{"compound": "monoclinic hafnium oxide", "system": "In_Hf–Hᵢ center", "method": "PBE0", "binding energy (positive if they attract) (In_Hf(0) + H_i(+1) → In_Hf–H_i(+1)) [eV]": 0.29, "binding energy (positive if they attract) (In_Hf(-1) + H_i(+1) → In_Hf–H_i(0)) [eV]": 0.48, "binding energy (positive if they attract) (In_Hf(-1) + H_i(-1) → In_Hf–H_i(-2)) [eV]": -0.13}
{"compound": "beta-gallium oxide", "system": "Be_Ga–V_Ga center", "method": "HSE06 hybrid DFT", "remark": "Be_Ga–v_Ga(0) can rearrange into a lower defect; Be_Ga–v_Ga can rearrange into a lower defect; v_Ga can rearrange into a lower defect", "binding energy (positive if they attract) (between neutral defects) [eV]": 0.72}
{"compound": "w-aluminum nitride", "system": "Sc_Al–V_Al center", "method": "HSE06 hybrid DFT", "remark": "Sc_Al–v_Al can rearrange into a lower defect; v_Al can rearrange into a lower defect", "binding energy (positive if they attract) (Fermi level at the valence band's top) [eV]": -0.04, "binding energy (positive if they attract) (Fermi level at mid-gap) [eV]": 0.28, "binding energy (positive if they attract) (Fermi level at the conduction band's bottom) [eV]": 0.33, "binding energy (positive if they attract) (between neutral defects) [eV]": 0.05}